Crystal & Theory & Mean electron mass [m_e] & lab value \\
\hline
γ-copper(I) iodide & rSCAN & 0.18 & electron mass 0.3 m_e (from emission band temperature shift, exciton-electron collision emission) \\